formula & symmetry & theory & calculated bandgap [eV] \\
\hline
scandium tungsten oxide Sc$_2$WO$_6$ & #19 & an optimally tuned hybrid with spin-orbit coupling & 5.00 \\